- AgCrO3F (No. 12): rVV10 (remark: doubtful) mh* (harmonic average over directions) 2.605 m₀
- Sn2SiSe3S (No. 9): DFT (PBEsol) mh* (harmonic average over directions) 0.415 m₀, relative energy vs. the Cm ordering with 56% heteroatomic pairs -16.77 meV/atom
- Ba2HFI2 (No. 115), 1:1 superlattice: DFT-LDA (remark: doubtful) mh* (harmonic average over directions) 0.940 m₀
- Na5CuO4 (C2/m): PBEsol+U+D3(BJ) (remark: doubtful) mh* (harmonic average over directions) 7.157 m₀
- CsZn2GaSe4 (No. 23): DFT (r2SCAN) mh* (harmonic average over directions) 1.107 m₀
- HfZrPt2AlBi (No. 82): DFT (r2SCAN) mh* (harmonic average over directions) 0.545 m₀, mixing energy relative to Zr2Pt2AlBi and Hf2Pt2AlBi in the I-42d structure -0.146 meV/atom
- ScB2N3 (P63/m), on the lattice of AlB2N3: r²SCAN+rVV10 mh* (harmonic average over directions) 1.714 m₀
- Ga2AlP3 (No. 8), +2% biaxial strain parallel to (010): PBEsol+D3(BJ) mh* (harmonic average over directions) 0.282 m₀
- BaSnTe2 (No. 166): DFT (r2SCAN) (remark: doubtful) mh* (harmonic average over directions) 0.360 m₀
- Cs2MgI2Br2 (No. 139): DFT (PBEsol) mh* (harmonic average over directions) 1.450 m₀, Hill-averaged shear modulus GH 6.07 GPa, VRH Young's modulus 16.07 GPa, elastic tensor component C11 30.43 GPa, elastic tensor component C12 11.46 GPa, elastic tensor component C13 6.95 GPa
- Ca4Zr3O10 (No. 139), P = 4 GPa: r²SCAN+rVV10 mh* (harmonic average over directions) 1.355 m₀
- BaCu2SnS3Se (P1): DFT (r2SCAN) mh* (harmonic average over directions) 0.586 m₀, highest Gamma-point phonon wavenumber of the calculated cell 365.8 1/cm
- NaLiCdI4 (No. 10): BLYP (remark: doubtful) mh* (harmonic average over directions) 1.014 m₀
- C4H5ClN2O4 (P21/c), at 6 GPa: HSE06+D3 (remark: doubtful) mh* (harmonic average over directions) 4.067 m₀
- Hf2ZrGeO8 (No. 111): DFT (PBEsol) (remark: doubtful) mh* (harmonic average over directions) 2.576 m₀
- Sc2Bi3Sb3S12 (No. 146): SOGGA mh* (harmonic average over directions) 0.999 m₀, mixing energy relative to ScBi3S6 and ScSb3S6 in the R-3 structure 0.629 meV/atom
- CuAgP2O4 (No. 1): DFT (PBEsol) (remark: doubtful) mh* (harmonic average over directions) 2.592 m₀
- Zr2Pt3SSe9 (No. 8): r²SCAN+D3(BJ) mh* (harmonic average over directions) 0.780 m₀
- Hf2ZrSiS8 (No. 111): GAM (remark: doubtful) mh* (harmonic average over directions) 1.366 m₀
- PbMg2SeTe2 (No. 8), at the lattice parameters of PbCd2SeTe2: DFT (PBEsol) mh* (harmonic average over directions) 0.681 m₀
- SiCl3 (R-3): optB88-vdW (remark: doubtful) mh* (harmonic average over directions) 2.347 m₀
- LuAlCl6 (No. 5): r²SCAN+D3(BJ)-ATM+SOC (remark: doubtful) mh* (harmonic average over directions) 1.833 m₀
- Li2SrCaMg2Si2N6 (No. 5): hybrid DFT (HSE06) mh* (harmonic average over directions) 1.287 m₀, mixing energy relative to LiCaMgSiN3 and LiSrMgSiN3 in the C2/m structure 2.490 meV/atom
- Ge3Si3C8 (R3m): DFT (r2SCAN) mh* (harmonic average over directions) 0.511 m₀
- Lu4O4H3F (No. 6): DFT (PBEsol) mh* (harmonic average over directions) 0.813 m₀, Hill-averaged shear modulus GH 62.16 GPa, VRH Young's modulus 161.3 GPa, highest Gamma-point phonon wavenumber of the calculated cell 1111 1/cm, mixing energy relative to LuOH and LuOF in the R-3m structure 8.992 meV/atom, Hill-averaged Poisson ratio 0.298
- C3BrN (No. 11), P = 3 GPa: GLLB-SC (remark: doubtful) mh* (harmonic average over directions) 1.334 m₀
- C2H2N4O12 (No. 14), +2.4% biaxial strain parallel to (010): rVV10 (remark: doubtful) mh* (harmonic average over directions) 4.707 m₀
- BaCaHf2O6 (Fm-3m): DFT (r2SCAN) (remark: doubtful) mh* (harmonic average over directions) 1.302 m₀
- SrCu2SiSe4 (No. 23): DFT-LDA mh* (harmonic average over directions) 0.368 m₀
- K2PbBr6 (No. 87): LAK (remark: doubtful) mh* (harmonic average over directions) 1.672 m₀
- Cd3Pb2Se3TeS (Cm): DFT (r2SCAN) mh* (harmonic average over directions) 0.661 m₀
- Cs2SrSnGeTe4 (No. 8): DFT (r2SCAN) mh* (harmonic average over directions) 0.503 m₀